We ran MACE-MPA-0+D3(BJ) (machine-learned potential) on Zn2SnGeO6 (R3) and found that its unit-cell volume (hexagonal axes) is 318.5 Å³ and its number of formula units Z is 3.
When monoclinic Ba$_4$Sn$_2$Bi$_5$ (P2/m) is calculated with r2SCAN+rVV10, the unit-cell volume (11 atoms) is 412.6 Å³.
We ran r2SCAN on In3Al2As2Sb3 (R3m) and found that its unit-cell volume (hexagonal axes) is 904.4 Å³ and its number of atoms in the cell is 30.
When cubic NbNi$_2$Al (Fm-3m) is calculated with PBEsol, the volume of the unit cell (16 atoms) is 207.8 Å³ and the volume per atom is 12.99 Å³.
When rhombohedral La$_2$GaFeO$_6$ (R-3) is calculated with r2SCAN (remark: not the ground state), the cell volume V (hexagonal axes) is 359.8 Å³ and the number of atoms in the cell is 30.
We ran r2SCAN on orthorhombic Li$_8$Ce$_7$Ge$_{10}$ (Cmmm) and found that its unit cell volume (50 atoms) is 1036 Å³ and its volume per atom is 20.73 Å³.
When monoclinic Ca$_4$Ir$_4$Ru$_3$Au (P2/m) is calculated with PET-OMat-S (machine-learned potential), the unit-cell volume is 221.3 Å³ and the number of formula units Z is 1.
When anti-ThCr2Si2-type Gd$_2$BiO$_2$ is calculated with HSE06, the cell volume V is 209.1 Å³, the number of formula units Z is 2 and the volume per atom is 20.91 Å³.
We ran BEEF-vdW on orthorhombic La$_2$NiGe$_3$ (Pmm2) and found that its unit cell volume (Z = 1) is 136.3 Å³.
When rhombohedral Ba$_2$MgC$_6$O$_6$N$_6$ (R-3) is calculated with r2SCAN, the unit cell volume (hexagonal axes) is 717.6 Å³ and the number of formula units Z is 3.
When tetragonal AgZn$_5$ (I4/mcm) is calculated with r2SCAN, the cell volume V is 388.8 Å³, the number of atoms in the cell is 24 and the volume per atom is 16.20 Å³.
We ran PBE+D3(BJ) on monoclinic In$_6$Se$_3$Te$_2$S (Cm) and found that its unit-cell volume (Z = 2) is 741.4 Å³.
We ran r2SCAN+SOC on orthorhombic Sr$_2$Au$_2$Bi (Cmmm) and found that its conventional cell volume (Z = 2) is 285.0 Å³.
We ran HISS+SOC on CaCdGe (P4/nmm) and found that its conventional cell volume is 143.4 Å³ and its number of formula units Z is 2.
We ran r2SCAN+rVV10 on rhombohedral Ca$_7$Mg$_2$Sb$_2$Te$_6$ (R-3m) and found that its unit cell volume (hexagonal axes) is 1604 Å³, its number of atoms in the cell is 51 and its volume per atom is 31.45 Å³.
When Sc8SiTe3 (Pm) is calculated with r2SCAN, the unit cell volume is 830.2 Å³ and the number of atoms in the cell is 36.
When tetragonal Zr$_2$PbO$_2$ (I4/mmm) is calculated with PBEsol, the unit cell volume (10 atoms) is 159.5 Å³.
When SrTiO (C2/m) is calculated with r2SCAN, the cell volume V is 2705 Å³ and the number of atoms in the cell is 156.
We ran r2SCAN on tetragonal Na$_2$HgSe$_2$ (I4/mmm) and found that its unit cell volume is 293.7 Å³, its number of atoms in the cell is 10 and its volume per atom is 29.37 Å³.
When tetragonal In$_4$Bi$_2$SeS (I-4m2) is calculated with r2SCAN, the cell volume V is 436.8 Å³, the number of atoms in the cell is 16 and the volume per atom is 27.30 Å³.
When WC-type NbN (P-6m2) is calculated with optB88-vdW, the unit cell volume is 22.06 Å³ and the number of atoms in the cell is 2.
When HfN (P63/mmc) is calculated with r2SCAN, the conventional cell volume is 46.04 Å³ and the number of formula units Z is 2.
We ran GFN1-xTB (tight binding) on orthorhombic In$_6$P$_2$As$_3$Sb (Pmm2) and found that its cell volume is 340.7 Å³ and its number of formula units Z is 1.
When rhombohedral SnSb$_2$Te$_4$ (R-3m) is calculated with BEEF-vdW, the conventional cell volume (hexagonal axes, Z = 3) is 730.4 Å³.